Computed values

r2SCAN + spin-orbit coupling run on Hf3Co2Rh in P4/mmm, no. 123 finished: orbital moments (spins along c, Co) = 0.067 μB, orbital moments (spins along c, Rh) = 0.003 μB, orbital moments (spins along a, Co) = 0.068 μB